Simulation summary

Compound, Symmetry, System, Theory, Remark, Result
Zr4Co2Zn5, P2/m, -, DFT (r2SCAN), -, ΔE_f -0.25 eV atom⁻¹
Hf3TaWReB4, Pm, -, DFT (r2SCAN), -, net magnetization 0.00 μB per atom
K3SrPu2O9, Cm, -, r2SCAN+U, -, saturation magnetic polarisation J_s 0.048 T
OsS2Br12, C2/m, at p = 1 GPa, r2SCAN+rVV10, -, unit cell dimension a 13.58 Å; b lattice parameter 11.04 Å; lattice parameter c 6.126 Å; calculated density 4.637 g/cc; mean nearest-neighbor separation 2.342 Å; minimum distance from S to its nearest neighbors 2.196 Å
Sr3IO6, R-3, -, DFT (r2SCAN), -, minimum iodine–oxygen bond distance d_min 1.89 Å; minimum strontium–oxygen bond distance d_min 2.41 Å
CoCrF6, P-1, 600 K, r2SCAN+U, -, lattice thermal conductivity 4.8 W/m·K; lattice thermal conductivity κ_pure of isotopically pure material 4.8 W/m·K; κ_L at 100 nm grain size 4.2 W/m·K; lattice component of thermal diffusivity 1.4 mm²/s; isochoric volumetric heat capacity 3.38 MJ/(m³ K); heat-capacity-weighted mean anharmonic linewidth relative to frequency (%) 4.7
MnFe (11-20), P-6m2, 4.9 Å thin film, PBEsol+SOC, doubtful, electronic density of states near the Fermi level (within about 0.2 eV) 1.208 states/eV per atom; largest local spin magnetic moment μ_spin 2.769 μB; largest magnitude of the atomic orbital moment μ_L 0.057 μB
Ca3MgRh, C2/m, -, DFT (r2SCAN), -, plasma frequency 3.35 eV; rms Fermi velocity ⟨v_F²⟩^(1/2) 4.75 ×10⁵ m/s; ρλ 22.3 ×10⁻¹⁶ Ω m²; minimum unscreened plasma frequency 2.85 eV; Drude plasma energy (maximum over directions) 3.67 eV; figure of merit ρλ along the optimal transport axis 19.1 ×10⁻¹⁶ Ω m²
a-Ta0.44Si0.37Hf0.19O2.22, -, -, r2SCAN+rVV10, a learned potential made the glass, harmonic lattice specific heat C_V at 500 K 0.426 J/(g K); harmonic lattice specific heat C_V at 600 K 0.445 J/(g K)
Sc2Ti2O7, C2/m, 300 K, DFT (r2SCAN), -, phonon frequency below which 50% of the heat is carried 72 cm-1; phonon frequency below which 90% of the heat is carried 259 cm-1
Ga2MoO4(SeO3)2, Pnma, -, DFT (r2SCAN), -, electron effective mass along the a axis 3.4 mₑ; electron effective mass along c 5.2 mₑ; electron effective mass along b 20 mₑ
"Fddd RuAl2(111) on C2/m As2Te3(001), fit 2", -, -, r2SCAN+rVV10 with HSE06 band edges, -, valence band discontinuity ΔE_v (positive if higher in RuAl2) 0.982 eV; conduction band discontinuity ΔE_c (positive if higher in RuAl2) 0.911 eV